When the (001) surface of tetragonal Nb1 Sn2 (No. 139) (4.6 Å thick) is calculated with PBEsol+DMFT, the γ is 8.241 mJ/(mol K²).
We ran r²SCAN on orthorhombic Al1 O5 Sc1 Sr2 (No. 46) and found that its CV at 50 K is 30.6 J/(mol K), its CV at 100 K is 80.1 J/(mol K), its CV at 200 K is 143.1 J/(mol K), its CV at 298 K is 175.5 J/(mol K), its CV at 600 K is 208.8 J/(mol K) and its CV at 1000 K is 218.7 J/(mol K).
We ran r²SCAN on tetragonal Ba1 In1 Sn1 Zn2 (No. 129) and found that its ΔE_hull is 5 meV atom⁻¹, its E_coh per atom is 2.59 eV per atom, its DOS at EF is 0.34 per eV per atom, its γ_band is 4.00 mJ/(mol K²), its density is 6.56 g/cm³ and its formation energy with SOC is -0.461 eV per atom.
When monoclinic B4 Co1 Fe3 (No. 6) is calculated with a learned potential, harmonic, on a structure that the potential relaxed and DFT didn't, the upper-to-lower edge frequency ratio of the lowest phonon band gap (machine-learning potential, 1 if no gap) is 1.41, the zero-point energy from a machine-learned potential is 75.7 meV atom⁻¹ and the MLIP vibrational entropy S_vib at 298 K is 124.0 J/(mol K).
When orthorhombic Co3 Ga2 Ge1 (No. 65) is calculated with PBEsol+DMFT, the γ is 33.096 mJ/(mol K²).
We ran r²SCAN on hexagonal La2 Mg6 Zn3 (No. 189) and found that its ΔE_hull is 91 meV atom⁻¹, its E_coh per atom is 2.18 eV per atom, its DOS at EF is 0.56 per eV per atom, its γ_band is 14.6 mJ/(mol K²) and its density is 3.85 g/cm³.
When Mg2AgSn2 (Cmmm) is calculated with r²SCAN, the ΔE_hull is 95 meV atom⁻¹, the E_coh per atom is 2.64 eV per atom, the DOS at EF is 0.41 per eV per atom, the γ_band is 4.85 mJ/(mol K²), the density is 5.86 g/cm³ and the formation energy with SOC is -0.074 eV per atom.
We ran r2SCAN+rVV10 on MnRhTe4 (P2/m) and found that its ΔE_hull is 32 meV atom⁻¹, its E_coh per atom is 3.63 eV per atom, its DOS at EF is 0.35 per eV per atom, its γ_band is 4.98 mJ/(mol K²), its density is 7.35 g/cm³ and its formation energy with SOC is -0.413 eV per atom.